| crystal | symmetry | functional | unit-cell volume [Å³] | number of atoms in the cell |
|---|---|---|---|---|
| orthorhombic Co9H | Immm, orthorhombic | DFT (r2SCAN) | 199.8 | 20 |
| tetragonal V4BeSiSb2 | I4/mcm, tetragonal | DFT (r2SCAN) | 498.9 | 32 |